## Ni2Be [I4/mcm, No. 140]
DFT (r2SCAN) results
conventional cell volume (Z = 4): 111.2 Å³
volume per atom: 9.270 Å³

## Nb2MoPt [Immm, No. 71]
SG4 results
cell volume V: 130.6 Å³
number of formula units Z: 2
volume per atom: 16.33 Å³

## Sr3Cr2O8 [R-3m, No. 166]
DFT-PBEsol results
unit-cell volume (hexagonal axes): 530.9 Å³
number of atoms in the cell: 39
volume per atom: 13.61 Å³

## Sc2AlIn3N6 [P1, No. 1]
DFT-PBEsol results
unit cell volume (Z = 1): 171.1 Å³

## NaSmTe2 [R-3m, No. 166]
r2SCAN+rVV10 results
conventional cell volume (hexagonal axes, 12 atoms): 388.1 Å³

## SnGeC14 [Amm2]
DFT-PBE results
cell volume V: 240.8 Å³
number of formula units Z: 2

## Sr2(VO)3(SeO3)5 [Pnma]
revPBE+D3 results
volume of the unit cell: 1623 Å³
number of formula units Z: 4
volume per atom: 14.49 Å³

## Li2SrCdAs2 [Pmc2_1, No. 26]
DFT (r2SCAN) results
conventional cell volume (12 atoms): 265.2 Å³
volume per atom: 22.10 Å³

## Hf2GaN [R3m, No. 160]
hybrid DFT (HSE06) results
unit cell volume (hexagonal axes, 12 atoms): 185.9 Å³

## RbCl8 [C2/m, No. 12]
r2SCAN+rVV10 results
unit-cell volume (Z = 2): 498.2 Å³

## AuCu3O2 [P2, No. 3]
hybrid DFT (HSE06) results
cell volume: 170.1 Å³
number of atoms in the cell: 12

## AgNpO4 [Pbcm, No. 57]
DFT (r2SCAN) results
unit cell volume: 327.6 Å³
number of atoms in the cell: 24

## Ti4AlC2S [P-6m2, No. 187]
PET-MAD-S 1.6 (machine-learned potential) results
volume of the conventional unit cell (8 atoms): 105.6 Å³

## UFe3B2 [P6/mmm, No. 191]
SCAN+rVV10 results
unit-cell volume (6 atoms): 61.28 Å³

## tungsten disulfide [P-6m2, No. 187]
rev-vdW-DF2 results
volume of the conventional unit cell (Z = 3): 166.8 Å³

## CsZn4P2As [P4/mmm, No. 123]
MS0 results
unit cell volume (Z = 1): 177.1 Å³

## MgNiBr4 [R-3m, No. 166]
r2SCAN+rVV10 results
cell volume (hexagonal axes): 446.8 Å³
number of atoms in the cell: 18

## Cd3ZnS3Se [Pm, No. 6]
DFT-PBEsol results
unit cell volume: 193.2 Å³
number of atoms in the cell: 8

## Cu2Zn3 [R-3m]
DFT-PBEsol results
conventional cell volume (hexagonal axes): 188.7 Å³
number of atoms in the cell: 15

## Ga4As4H4IBr3 [Pm, No. 6]
r2SCAN+rVV10 results
conventional cell volume (16 atoms): 368.6 Å³
volume per atom: 23.04 Å³

## Cs2PdH2 [Pnnm, No. 58]
DFT-PBEsol results
volume of the conventional unit cell (10 atoms): 308.5 Å³

## CdCu [P-6m2, No. 187]
DFT (LDA) results
cell volume: 29.94 Å³
number of atoms in the cell: 2

## antimony trifluoride [Ama2, No. 40]
BEEF-vdW results
conventional cell volume: 290.2 Å³
number of formula units Z: 4

## RaSbO2At [Cmcm, No. 63]
r2SCAN+rVV10 results
unit-cell volume (Z = 4): 532.0 Å³
volume per atom: 26.60 Å³